Computed values

1. Y2RuAu (space group P4/mmm): DFT (r2SCAN) DOS at the Fermi level 0.54 per eV per atom
2. MnPdAu2 (space group P4/mmm, No. 123): DFT (r2SCAN) DOS at the Fermi level 0.28 per eV per atom
3. Hf2GaGe3 (space group Amm2, No. 38): DFT (r2SCAN) DOS at the Fermi level 0.23 per eV per atom
4. BaAl3Ge3 (space group Pm-3n, No. 223): DFT (r2SCAN) DOS at the Fermi level 0.14 per eV per atom
5. Ca2Zn3Ga4Al (space group P-4m2, No. 115): DFT (r2SCAN) DOS at the Fermi level 0.29 per eV per atom
6. La4PdAu (space group P4/mcc, No. 124): DFT (r2SCAN) DOS at the Fermi level 0.65 per eV per atom
7. NdAsS (space group Pnma, No. 62): DFT (r2SCAN) DOS at the Fermi level 0.005 per eV per atom
8. MgCu4Al (space group F-43m, No. 216): DFT (r2SCAN) DOS at the Fermi level 0.44 per eV per atom